Simulation summary

| Compound | Symmetry | Theory | Result |
|---|---|---|---|
| Cd2HgSe2Te | P3m1 | r²SCAN | cell volume 186.2 Å³; number of atoms in the cell 6 |
| orthorhombic Pr2SOTe | F222, no. 22 | SevenNet-l3i5 (machine-learned potential) | conventional cell volume 510.8 Å³; number of atoms in the cell 20; volume per atom 25.54 Å³ |
| tetragonal Sr4Tl3Pb | I4/mmm, no. 139 | r²SCAN | cell volume V 544.2 Å³; number of atoms in the cell 16; volume per atom 34.01 Å³ |
| monoclinic KNb5Te8 | C2/m, no. 12 | r2SCAN+rVV10 | unit cell volume (28 atoms) 715.4 Å³ |